Simulation summary

r2SCAN + spin-orbit coupling run on Ti5NbMn6 in Immm finished: orbital moments (spins along a, Nb) = -0.014 μB, orbital moments (spins along b, Nb) = -0.014 μB
r2SCAN + spin-orbit coupling run on VCoNi2 in P4/mmm finished: orbital moments (spins along c, V) = -0.014 μB, orbital moments (spins along a, V) = -0.008 μB, orbital moments (spins along a, Co) = 0.038 μB
r2SCAN + spin-orbit coupling run on Mn2NbAl in Fm-3m finished: orbital moments (spins along a, Nb) = -0.018 μB
r2SCAN + spin-orbit coupling run on Y6CoZn5 in Immm finished: orbital moments (spins along b, Co) = 0.062 μB, orbital moments (spins along a, Co) = 0.062 μB
r2SCAN + spin-orbit coupling run on Ta2VMn in P4/mmm finished: orbital moments (spins along c, Mn) = -0.014 μB, orbital moments (spins along a, Mn) = -0.004 μB
r2SCAN + spin-orbit coupling run on Fe4CoPtSi2 in P-4m2 finished: orbital moments (spins along c, Co) = 0.032 μB, orbital moments (spins along c, Pt) = 0.034 μB, orbital moments (spins along a, Co) = 0.032 μB, orbital moments (spins along a, Pt) = 0.039 μB
r2SCAN + spin-orbit coupling run on VMnRu4Si2 in R-3m finished: orbital moments (spins along c, V) = -0.008 μB, orbital moments (spins along a, V) = -0.008 μB
r2SCAN + spin-orbit coupling run on Co2SbTe in P-6m2 finished: orbital moments (spins along c, Co) = 0.055 μB, orbital moments (spins along a, Co) = 0.074 μB
r2SCAN + spin-orbit coupling run on TiCoPtZn in F-43m finished: orbital moments (spins along a, Pt) = 0.008 μB
r2SCAN + spin-orbit coupling run on Ce2Fe17C3 in R-3m finished: orbital moments (spins along c, Ce) = -0.167 μB, orbital moments (spins along a, Ce) = -0.189 μB
r2SCAN + spin-orbit coupling run on V2WMn3 in P4/mmm finished: orbital moments (spins along c, V) = -0.026 μB, orbital moments (spins along a, V) = -0.027 μB
r2SCAN + spin-orbit coupling run on CoIr2 in P-3m1 finished: orbital moments (spins along c, Co) = 0.091 μB